DFT results

chalcopyrite AgInS2, Fe_In
functional: the study of a defect (r2SCAN, against HSE06's band edges)
defect's formation energy in mid-gap, under the growth that favours it: 0.32 eV

AgHg2AlSe4 (I-42m), interstitial N
functional: the study of a defect (r2SCAN+rVV10, against HSE06's band edges)
defect's formation energy in mid-gap, under the growth that favours it: 3.49 eV
interstitial's formation energy in mid-gap, from its element: 2.46 eV

moissanite-6H (SiC), B_C
functional: the study of a defect (r2SCAN, against HSE06's band edges)
defect's formation energy in mid-gap, under the growth that favours it: 1.46 eV

BeAlAsTe (R3m, no. 160), H_i
functional: the study of a defect (r2SCAN, against HSE06's band edges)
defect's formation energy in mid-gap, under the growth that favours it: 1.92 eV

Sr2ZnS3 (Pnma, no. 62), Na_Zn
functional: the study of a defect (r2SCAN, against HSE06's band edges, with one trapped carrier's self-interaction removed)
defect's formation energy in mid-gap, under the growth that favours it: 0.18 eV

Sr3B2N4 (Fd-3m, no. 227), Na_Sr
functional: the study of a defect (r2SCAN, against HSE06's band edges, with one trapped carrier's self-interaction removed)
defect's formation energy in mid-gap, under the growth that favours it: 1.32 eV

Rb2PtAs2 (Cmcm, no. 63), H_i
functional: the study of a defect (r2SCAN, against HSE06's band edges)
defect's formation energy in mid-gap, under the growth that favours it: 1.09 eV

calcite-type AlBO3, Li_i
functional: the study of a defect (r2SCAN, against HSE06's band edges)
defect's formation energy in mid-gap, under the growth that favours it: 3.09 eV
mid-gap cost of interstitial Li from its element: 1.14 eV

wolframite-type GaTaO4 (P2/c, no. 13), Cu_i
functional: the study of a defect (r2SCAN, against HSE06's band edges, with one trapped carrier's self-interaction removed)
defect's formation energy in mid-gap, under the growth that favours it: 2.10 eV
mid-gap cost of interstitial Cu from its element: 2.10 eV

BiTa3O9 (P2_1/m, no. 11), Cu_i
functional: the study of a defect (r2SCAN, against HSE06's band edges)
defect's formation energy in mid-gap, under the growth that favours it: 0.27 eV
mid-gap cost of interstitial Cu from its element: 0.27 eV

AgHgPO4 (Fdd2), N on O's site
functional: the study of a defect (r2SCAN, against HSE06's band edges, with one trapped carrier's self-interaction removed)
defect's formation energy in mid-gap, under the growth that favours it: 3.84 eV

RbK2VO4 (Pnma, no. 62), H_i
functional: the study of a defect (r2SCAN, against HSE06's band edges)
defect's formation energy in mid-gap, under the growth that favours it: 0.85 eV